| formula | space group | case | method | remark | result |
|---|---|---|---|---|---|
| La3InO6 | Cmc21, No. 36 | T/K = 300 | DFT-r2SCAN | - | frequency below which heat is carried (50%) 47 cm-1; frequency below which heat is carried (90%) 127 cm-1 |
| Cs2PbCl6(110) (Fm-3m) grown on GeTe(11-20) (R3m) | - | - | r2SCAN+rVV10 | - | work of separation 0.68 J/m²; shortest distance across 2.31 Å; interface dipole 0.77 eV |
| zircon-type HfSiO4 | - | (001) biaxial strain, ε = -1.5% | DFT-r2SCAN | - | energy relative to the unstrained cell 6.642 meV/atom; mean in-plane stress, positive in tension -6.765 GPa |
| SrGe2O5 | C2/c, No. 15 | - | DFT-r2SCAN | - | mean electron effective mass 0.36 m_e |
| Ag3Ga2Sn | Cmcm, No. 63 | - | DFT-r2SCAN | - | states at Fermi level with spin-orbit coupling 0.34 per eV per atom |
| RaMn2O3 | C2/m | neutral F interstitial, 36-atom cell | r2SCAN+rVV10 | - | net spin moment of the cell 1 μB; largest spin moment on one atom 4.216 μB |
| ordered Al0.5In0.5Se | Cm, No. 8 | - | DFT-PBEsol | doubtful: it relaxed to a cell whose proportions differ from the given one's by over 8% | lowest optical phonon at the zone centre (negative if imaginary) 44.09 cm⁻¹ |
| RaLaBr4 | C2/c, No. 15 | - | r2SCAN+rVV10 | - | reflectance (450 nm) 13 %; reflectance (550 nm) 14 %; reflectance (633 nm) 20 %; reflectance (650 nm) 20 % |